DFT results

Formula	Space group	Theory	Remark	Net moment per formula unit [μB]
Fe3Co2Pt	#65	PBEsol	another spin order may be lower	12.21
FeNi14Ir	Amm2	r2SCAN	-	13.91
MoTcF7	#65	r²SCAN+U	-	0.00
Sc3Rh3SiP2	#189	r2SCAN	-	0.00
LiI	Fm-3m	r²SCAN+rVV10	-	0.00
Ta2Ru3	#62	revTPSS	-	0.00
IrZn	#166	r2SCAN	-	0.00
rock-salt ZrN	Fm-3m	r2SCAN	-	0.00
lutetium sesquisulfide	#62	r²SCAN+rVV10	-	0.00
barium superoxide	#136	r2SCAN	-	0.00
Li3SbNi2O6	#15	SCAN	another spin order may be lower	4.00
Pt5Ni4Co	#123	PBEsol	another spin order may be lower	5.94